Ba2MnTe3 (Pnma) | r2SCAN+rVV10 | bulk-to-shear modulus ratio: 1.83 | speed of sound (longitudinal): 3.27 km/s | sound velocity vT (shear mode): 1.84 km/s | average speed of sound: 2.04 km/s | Debye temperature θD: 184 K | κ_min: 0.35 W/m-K
tetragonal Y2Cu2O2TeS (P4mm, No. 99) | HSE06 | calculated energy gap: 1.9 eV
tetragonal Os4ZnAl6Si (P4mm, No. 99) | r²SCAN | magnetic moment per atom: 0.0 Bohr magnetons per atom
monoclinic LiCa2SiN3 (P2_1/c, No. 14) | r²SCAN | E(VB) − E(VB−1): 0.00 eV